Calculations on Li2PbRuF8 (C2/m) with r2SCAN meta-GGA yield a ΔE_hull of 71 meV atom⁻¹, an atomization energy per atom of 4.11 eV/atom, a density of 4.90 g cm⁻³ and an E_form (SOC) of -2.467 eV/atom.
Calculations on TlNbOBr4 (C2) with r2SCAN+rVV10 yield a ΔE_hull of 0.0 meV atom⁻¹, an atomization energy per atom of 3.97 eV/atom, a density of 5.55 g cm⁻³ and an E_form (SOC) of -1.390 eV/atom.